O6 Pd1 Ru1 Y1 (space group P21/m)
functional: a learned potential, harmonic, on a structure that the potential relaxed and DFT didn't
upper-to-lower edge frequency ratio of the lowest phonon band gap (machine-learning potential, 1 if no gap): 1.24
zero-point energy from a machine-learned potential: 69.5 meV/atom
S_vib (298 K, MLIP): 168.3 J/(mol K)

Ge1 Ir2 Pd1 (space group Cm)
functional: PET-MAD, harmonic, on a structure that the potential relaxed and DFT didn't
upper-to-lower edge frequency ratio of the lowest phonon band gap (machine-learning potential, 1 if no gap): 1.11
zero-point energy from a machine-learned potential: 25.4 meV/atom
S_vib (298 K, MLIP): 152.4 J/(mol K)

H4 O3 Zn1 (space group R3)
functional: a learned potential, harmonic, on a structure that the potential relaxed and DFT didn't
upper-to-lower edge frequency ratio of the lowest phonon band gap (machine-learning potential, 1 if no gap): 1.05
zero-point energy from a machine-learned potential: 192.1 meV/atom
S_vib (298 K, MLIP): 120.0 J/(mol K)

Co1 Hf1 O6 Sn1 (space group P321)
functional: PET-OMat, harmonic, on a structure that the potential relaxed and DFT didn't
upper-to-lower edge frequency ratio of the lowest phonon band gap (machine-learning potential, 1 if no gap): 1.02
zero-point energy from a machine-learned potential: 68.0 meV/atom
S_vib (298 K, MLIP): 165.6 J/(mol K)

Ca3 Hf1 O5 (space group P21/c)
functional: PET-MAD, harmonic, on a structure that the potential relaxed and DFT didn't
upper-to-lower edge frequency ratio of the lowest phonon band gap (machine-learning potential, 1 if no gap): 1.04
zero-point energy from a machine-learned potential: 58.6 meV/atom
S_vib (298 K, MLIP): 182.7 J/(mol K)

Sc2Si (space group P-62m)
functional: PET-OMat, harmonic, on a structure that the potential relaxed and DFT didn't
upper-to-lower edge frequency ratio of the lowest phonon band gap (machine-learning potential, 1 if no gap): 1.07
zero-point energy from a machine-learned potential: 36.5 meV/atom
S_vib (298 K, MLIP): 87.3 J/(mol K)

Ca2 Ga1 N3 Sn1 (space group Pnma)
functional: PET-MAD, harmonic, on a structure that the potential relaxed and DFT didn't
upper-to-lower edge frequency ratio of the lowest phonon band gap (machine-learning potential, 1 if no gap): 1.02
zero-point energy from a machine-learned potential: 55.0 meV/atom
S_vib (298 K, MLIP): 157.5 J/(mol K)

Ca2 O5 Y2 (space group Cmcm)
functional: PET-MAD, harmonic, on a structure that the potential relaxed and DFT didn't
upper-to-lower edge frequency ratio of the lowest phonon band gap (machine-learning potential, 1 if no gap): 1
zero-point energy from a machine-learned potential: 55.1 meV/atom
S_vib (298 K, MLIP): 189.9 J/(mol K)

In1 N3 Zn3 (space group P-4m2)
functional: PET-MAD, harmonic, on a structure that the potential relaxed and DFT didn't
upper-to-lower edge frequency ratio of the lowest phonon band gap (machine-learning potential, 1 if no gap): 1.09
zero-point energy from a machine-learned potential: 55.3 meV/atom
S_vib (298 K, MLIP): 176.4 J/(mol K)

Al1 Mn1 Si2 (space group Cmcm)
functional: PET-MAD, harmonic, on a structure that the potential relaxed and DFT didn't
upper-to-lower edge frequency ratio of the lowest phonon band gap (machine-learning potential, 1 if no gap): 1
zero-point energy from a machine-learned potential: 55.2 meV/atom
S_vib (298 K, MLIP): 78.0 J/(mol K)

Ir1 Li2 Se5 Te1 (space group P21/c)
functional: PET-MAD, harmonic, on a structure that the potential relaxed and DFT didn't
upper-to-lower edge frequency ratio of the lowest phonon band gap (machine-learning potential, 1 if no gap): 1.16
zero-point energy from a machine-learned potential: 30.2 meV/atom
S_vib (298 K, MLIP): 318.6 J/(mol K)

Zr6AlGe (space group Cm)
functional: PET-OMat, harmonic, on a structure that the potential relaxed and DFT didn't
upper-to-lower edge frequency ratio of the lowest phonon band gap (machine-learning potential, 1 if no gap): 1
zero-point energy from a machine-learned potential: 28.6 meV/atom
S_vib (298 K, MLIP): 279.2 J/(mol K)

GdIn3O6 (space group P21/c)
functional: PET-OMat, harmonic, on a structure that the potential relaxed and DFT didn't
upper-to-lower edge frequency ratio of the lowest phonon band gap (machine-learning potential, 1 if no gap): 1.02
zero-point energy from a machine-learned potential: 54.1 meV/atom
S_vib (298 K, MLIP): 233 J/(mol K)

As3 Co2 La1 (space group Pbcm)
functional: PET-OMat, harmonic, on a structure that the potential relaxed and DFT didn't
upper-to-lower edge frequency ratio of the lowest phonon band gap (machine-learning potential, 1 if no gap): 1
zero-point energy from a machine-learned potential: 29.6 meV/atom
S_vib (298 K, MLIP): 205.8 J/(mol K)

C2 Ca2 Ga1 N5 (space group Cm)
functional: PET-MAD, harmonic, on a structure that the potential relaxed and DFT didn't
upper-to-lower edge frequency ratio of the lowest phonon band gap (machine-learning potential, 1 if no gap): 1.05
zero-point energy from a machine-learned potential: 93.2 meV/atom
S_vib (298 K, MLIP): 178 J/(mol K)

Ca2PN3 (space group Cmce)
functional: a learned potential, harmonic, on a structure that the potential relaxed and DFT didn't
upper-to-lower edge frequency ratio of the lowest phonon band gap (machine-learning potential, 1 if no gap): 1.24
zero-point energy from a machine-learned potential: 83.7 meV/atom
S_vib (298 K, MLIP): 93.0 J/(mol K)

N1 Ta4 (space group C2/m)
functional: PET-MAD, harmonic, on a structure that the potential relaxed and DFT didn't
upper-to-lower edge frequency ratio of the lowest phonon band gap (machine-learning potential, 1 if no gap): 1.78
zero-point energy from a machine-learned potential: 40.4 meV/atom
S_vib (298 K, MLIP): 155.5 J/(mol K)

SrGeO3 (strontium germanate) (space group P-1)
functional: a learned potential, harmonic, on a structure that the potential relaxed and DFT didn't
upper-to-lower edge frequency ratio of the lowest phonon band gap (machine-learning potential, 1 if no gap): 1.04
zero-point energy from a machine-learned potential: 67.0 meV/atom
S_vib (298 K, MLIP): 109.5 J/(mol K)

Ag1 Ga1 Mg2 Se4 (space group Pmn21)
functional: a learned potential, harmonic, on a structure that the potential relaxed and DFT didn't
upper-to-lower edge frequency ratio of the lowest phonon band gap (machine-learning potential, 1 if no gap): 1.07
zero-point energy from a machine-learned potential: 31.6 meV/atom
S_vib (298 K, MLIP): 288.8 J/(mol K)

Se3 Si2 (space group C2/m)
functional: PET-MAD, harmonic, on a structure that the potential relaxed and DFT didn't
upper-to-lower edge frequency ratio of the lowest phonon band gap (machine-learning potential, 1 if no gap): 1.41
zero-point energy from a machine-learned potential: 41.7 meV/atom
S_vib (298 K, MLIP): 160.5 J/(mol K)

Si2OS3 (space group P-31m)
functional: a learned potential, harmonic, on a structure that the potential relaxed and DFT didn't
upper-to-lower edge frequency ratio of the lowest phonon band gap (machine-learning potential, 1 if no gap): 1.1
zero-point energy from a machine-learned potential: 68.9 meV/atom
S_vib (298 K, MLIP): 127.8 J/(mol K)

Hg2 O5 Zn3 (space group Pc)
functional: PET-MAD, harmonic, on a structure that the potential relaxed and DFT didn't
upper-to-lower edge frequency ratio of the lowest phonon band gap (machine-learning potential, 1 if no gap): 1
zero-point energy from a machine-learned potential: 52.2 meV/atom
S_vib (298 K, MLIP): 269 J/(mol K)

Ag1 Au2 Ga1 (space group Pmc21)
functional: PET-MAD, harmonic, on a structure that the potential relaxed and DFT didn't
upper-to-lower edge frequency ratio of the lowest phonon band gap (machine-learning potential, 1 if no gap): 1
zero-point energy from a machine-learned potential: 18.9 meV/atom
S_vib (298 K, MLIP): 183.2 J/(mol K)

BiCuNi2O6 (space group Pnnm)
functional: PET-OMat, harmonic, on a structure that the potential relaxed and DFT didn't
upper-to-lower edge frequency ratio of the lowest phonon band gap (machine-learning potential, 1 if no gap): 1.04
zero-point energy from a machine-learned potential: 61.1 meV/atom
S_vib (298 K, MLIP): 206 J/(mol K)

Ca3 Hg1 O4 (space group Pmmn)
functional: a learned potential, harmonic, on a structure that the potential relaxed and DFT didn't
upper-to-lower edge frequency ratio of the lowest phonon band gap (machine-learning potential, 1 if no gap): 1
zero-point energy from a machine-learned potential: 51.9 meV/atom
S_vib (298 K, MLIP): 190.4 J/(mol K)

Ca3ZrO5 (space group C2/m)
functional: PET-MAD, harmonic, on a structure that the potential relaxed and DFT didn't
upper-to-lower edge frequency ratio of the lowest phonon band gap (machine-learning potential, 1 if no gap): 1
zero-point energy from a machine-learned potential: 59.2 meV/atom
S_vib (298 K, MLIP): 176.4 J/(mol K)

O5 Sb1 Y2 (space group P-1)
functional: PET-MAD, harmonic, on a structure that the potential relaxed and DFT didn't
upper-to-lower edge frequency ratio of the lowest phonon band gap (machine-learning potential, 1 if no gap): 1
zero-point energy from a machine-learned potential: 61.5 meV/atom
S_vib (298 K, MLIP): 165.6 J/(mol K)

Lu2 O4 Sn1 (space group C2/c)
functional: PET-MAD, harmonic, on a structure that the potential relaxed and DFT didn't
upper-to-lower edge frequency ratio of the lowest phonon band gap (machine-learning potential, 1 if no gap): 1.07
zero-point energy from a machine-learned potential: 54.2 meV/atom
S_vib (298 K, MLIP): 170.8 J/(mol K)

Co1 Hf2 P4 Sr1 (space group R3m)
functional: PET-OMat, harmonic, on a structure that the potential relaxed and DFT didn't
upper-to-lower edge frequency ratio of the lowest phonon band gap (machine-learning potential, 1 if no gap): 1.06
zero-point energy from a machine-learned potential: 39.4 meV/atom
S_vib (298 K, MLIP): 232.0 J/(mol K)

N3 Sn1 Sr2 Y1 (space group P21/m)
functional: PET-MAD, harmonic, on a structure that the potential relaxed and DFT didn't
upper-to-lower edge frequency ratio of the lowest phonon band gap (machine-learning potential, 1 if no gap): 1.03
zero-point energy from a machine-learned potential: 46.4 meV/atom
S_vib (298 K, MLIP): 184.8 J/(mol K)

Na4Li2Fe3P4O16 (space group I-42d)
functional: a learned potential, harmonic, on a structure that the potential relaxed and DFT didn't
upper-to-lower edge frequency ratio of the lowest phonon band gap (machine-learning potential, 1 if no gap): 1.03
zero-point energy from a machine-learned potential: 81.2 meV/atom
S_vib (298 K, MLIP): 560 J/(mol K)

CoSnNbO6 (space group P321)
functional: PET-MAD, harmonic, on a structure that the potential relaxed and DFT didn't
upper-to-lower edge frequency ratio of the lowest phonon band gap (machine-learning potential, 1 if no gap): 1
zero-point energy from a machine-learned potential: 73.0 meV/atom
S_vib (298 K, MLIP): 148.5 J/(mol K)